| compound | space group | method | result |
|---|---|---|---|
| Mg$_2$Pd$_4$GeSi | P4/mmm, No. 123 | r²SCAN | unit-cell volume 118.0 Å³; number of formula units Z 1; volume per atom 14.75 Å³ |
| Hg$_3$SeTe$_2$ | P3m1, No. 156 | LDA | unit-cell volume (Z = 1) 191.8 Å³; volume per atom 31.96 Å³ |
| LaY$_3$C$_8$ | Immm, No. 71 | HSE06 | unit-cell volume (24 atoms) 351.4 Å³; volume per atom 14.64 Å³ |
| Mg$_6$InSn | P4/mmm, No. 123 | HSE03 | unit-cell volume 179.6 Å³; number of atoms in the cell 8 |
| Ag$_2$Au$_6$Zn | P4$_2$/mnm, No. 136 | r²SCAN | unit-cell volume 307.3 Å³; number of atoms in the cell 18; volume per atom 17.07 Å³ |
| AgNO3 | R3m | r²SCAN | unit-cell volume (hexagonal axes, Z = 3) 182.1 Å³; volume per atom 12.14 Å³ |
| C$_7$H$_5$F$_2$NO | P2$_1$, No. 4 | r2SCAN+rVV10 | unit-cell volume (32 atoms) 307.2 Å³ |
| WMoO$_6$ | P$\bar{6}$, No. 174 | r2SCAN+rVV10 | unit-cell volume 360.0 Å³; number of atoms in the cell 24; volume per atom 15.00 Å³ |